When Hf<sub>2</sub>V<sub>3</sub>Co (R-3m) is calculated with HSEsol, the volume of the conventional unit cell (hexagonal axes) is 269.4 Å³, the number of atoms in the cell is 18 and the volume per atom is 14.97 Å³.
When Ca<sub>2</sub>LaIr (Pnma) is calculated with PET-MAD-S 1.6 (machine-learned potential), the cell volume (16 atoms) is 479.6 Å³.
When GaAlNP (Cm) is calculated with LDA, the unit cell volume (16 atoms) is 237.4 Å³.
We ran OFR2 on MgAuPtAl (F-43m) and found that its volume of the unit cell is 247.2 Å³ and its number of formula units Z is 4.